Simulation summary

## Hf3Ti2In in Cmmm
r2SCAN meta-GGA results
size of the In NMR quadrupolar coupling C_Q: 49.0 MHz
In NQR frequency ν_NQR (highest line): 8.01 MHz

## SnCuLaTeSe2 in Cmcm, no. 63
r2SCAN+rVV10 results
size of the Cu NMR quadrupolar coupling C_Q: 9.83 MHz
Cu NQR frequency ν_NQR (highest line): 5.44 MHz
electric field gradient V_zz at Sn: 2.65 ×10²¹ V/m²
η_Q(Sn): 0.89
electric field gradient V_zz at Te: -22.5 ×10²¹ V/m²
η_Q(Te): 0.07